First-principles data

Be1 Ir1 Zr1 (space group Pnma), wavelength: 450, thickness: 10 | PBEsol | chroma C*: 2 | share of sunlight that a flat surface absorbs: 41 % | transmittance of daylight through a film 10 nm thick: 21 % | width of the hyperbolic range of photon energy: 0.00 eV | contrast of the reflectance between polarisations at 450 nm: 1 points